Calculated properties

Task: estimate the HSE06 result for Sr7Sn23Sb2O32 in P1.
Answer: unit cell volume (Z = 1) 1214 Å³ and volume per atom 18.97 Å³

Task: estimate the r²SCAN+rVV10 result for SnRu$_2$Se$_4$ in Fd$\bar{3}$m, #227.
Answer: volume of the unit cell (Z = 8) 1237 Å³ and volume per atom 22.09 Å³

Q: What does HSE06+D3 give for C$_4$H$_3$P$_3$ in Pc, #7?
A: The cell volume (20 atoms) is 335.6 Å³.

Task: estimate the MACE-MPA-0 (machine-learned potential) result for Ca2PdAu3In2 in P3m1.
Answer: conventional cell volume (8 atoms) 180.4 Å³